{"formula": "O4VW", "sg": "Pc", "xc": "DFT (PBE)", "unit cell volume (Z = 2) [Å³]": 122.7}
{"formula": "HfRuIrAl", "sg": "F-43m", "xc": "DFT-LDA", "unit cell volume (16 atoms) [Å³]": 235.8}
{"formula": "Al6BC2In3", "sg": "C2/m", "xc": "vdW-DF2", "unit cell volume [Å³]": 434.7, "number of atoms in the cell": 24}
{"formula": "AlB2Co3", "sg": "P6422", "xc": "DFT (PBE)", "unit cell volume (18 atoms) [Å³]": 171.5, "volume per atom [Å³]": 9.530}
{"formula": "K3NiF6", "sg": "C2/m", "xc": "r2SCAN+U", "unit cell volume [Å³]": 663.6, "number of atoms in the cell": 40}
{"formula": "Os2U", "sg": "Fd-3m", "xc": "r2SCAN meta-GGA", "unit cell volume (24 atoms) [Å³]": 425.8}
{"formula": "Nd4O4Se3", "sg": "Amm2", "xc": "HSE06+D3", "unit cell volume (22 atoms) [Å³]": 423.3, "volume per atom [Å³]": 19.24}
{"formula": "BaBi3", "sg": "C2/m", "xc": "r2SCAN+rVV10", "unit cell volume [Å³]": 595.8, "number of formula units Z": 4, "volume per atom [Å³]": 37.24}